Simulation summary

Compound; Symmetry; Theory; Result
Hf3C2Bi2; #166; r2SCAN+D4; unit cell volume (hexagonal axes, Z = 3) 407.2 Å³
InGe; Pm-3m; MACE-MPA-0 (machine-learned potential); unit cell volume (Z = 1) 45.96 Å³